Simulation summary

Ti2Pt2InSb (I-42d) by r2SCAN+SOC (remark: The undoped crystal's own electrons and holes change the coefficient by 10 μV/K or more up to 10¹⁸ per cm³ at 600 K and up to 10¹⁹ at 900 K, and the second set's often at heavier doping and lower temperature too. Those values hang on the gap, and on giving electrons and holes the same relaxation time) → σ/τ (undoped, 600 K) 0.0034 ×10¹⁸ per Ω m s, σ/τ (undoped, 900 K) 0.088 ×10¹⁸ per Ω m s
tetragonal SrMgBiF (P4/nmm) by r2SCAN+SOC → VB spin splitting 0.00 meV, k-linear spin-splitting coefficient of the valence band 0.00 eV Å, CB spin splitting 0.00 meV, conduction band spin splitting parameter αc 0.00 eV Å
trigonal Ba2ZnH6 (P-3m1), under biaxial strain of +2.4% in the (0001) plane by r2SCAN meta-GGA → strain along the (0001) plane normal -1.120 %
anorpiment (diarsenic trisulfide), temperature: 300 K by r2SCAN+rVV10 → v_median of heat carriers along the axis of smallest κ 1.1 km/s, median phonon lifetime (heat-carrying modes, minimum-κ direction) 8.2 ps
orthorhombic CuGeON (Pmc2_1) by an optimally tuned hybrid (PBE-based, with a spin-orbit correction) → calculated smallest vertical gap minus fundamental gap at the optimally tuned hybrid level 0.37 eV
Y3PdGa5 (P-62m) by r2SCAN meta-GGA → average atomic basin volume of yttrium from Bader analysis 16.0 Å³, average atomic basin volume of palladium from Bader analysis 22.3 Å³, average atomic basin volume of gallium from Bader analysis 21.4 Å³
tetragonal YZrIr2Al (I-4m2) by PET-OMat-S (machine-learned potential) → mean atomic volume 20.1 Å^3/atom
trigonal RbLiReCl6 (P-31c) by r2SCAN+rVV10 → splitting between the top valence band and the next same-spin band 0.00 eV
Th6Mn23-type Hf6Co23 by r2SCAN meta-GGA → density 10.84 g cm⁻³, E_compound − E_competing phases -26 meV atom⁻¹, cohesion energy 5.28 eV per atom, density of states at the Fermi level 0.69 per eV per atom
LaMgCuP2 (P3m1) by r2SCAN meta-GGA (remark: signs depend on the cell's orientation) → r13 (electronic contribution) 0.61 pm/V, r51 (electronic contribution) 0.60 pm/V, r33 (electronic contribution) 0.31 pm/V, r22 (electronic contribution) 0.08 pm/V
rhombohedral La2MgNiO6 (R-3) by strained cells' levels (r2SCAN, without spin-orbit coupling) → hole deformation potential Ξh 1.2 eV
CoCO3 (R-3c), at 600 K by r2SCAN+U → intragrain lattice thermal conductivity along a for a grain size of 100 nm 4.4 W m⁻¹ K⁻¹, b-axis κph within one 100 nm crystallite 4.4 W m⁻¹ K⁻¹, κL along c in a single 100 nm grain 4.1 W m⁻¹ K⁻¹